Simulation summary

Formula  Space group  Theory  Result
NaLiO  Pnma  r2SCAN  volume of the conventional unit cell (Z = 4) 144.7 Å³
WMoS4  P-3m1  optB88-vdW  volume of the conventional unit cell 219.2 Å³; number of formula units Z 2
Cs2NpO4  I4/mmm  r2SCAN+U  volume of the conventional unit cell (14 atoms) 286.4 Å³
CoV2N3  Amm2  PBEsol  cell volume (12 atoms) 100.7 Å³
Cd2Be3S3Se2  R3m  r2SCAN  unit cell volume (hexagonal axes, Z = 3) 586.8 Å³; volume per atom 19.56 Å³
HfAs2O6F2  P-3m1  rVV10  unit cell volume 164.5 Å³; number of formula units Z 1
Ba2BiSb3Se8  Cm  MACE-MPA-0+D3(BJ) (machine-learned potential)  unit cell volume 846.0 Å³; number of atoms in the cell 28
Co2Al2Si  P-3m1  LDA  unit cell volume 61.88 Å³; number of atoms in the cell 5